DFT results

Compound & Symmetry & Method & Phonon-limited resistivity at 300 K along the best direction in r2SCAN, with any correction for spin-orbit coupling [μΩ cm] \\
\hline
Sc4InN3 & P63/mmc & r²SCAN & 10.68 \\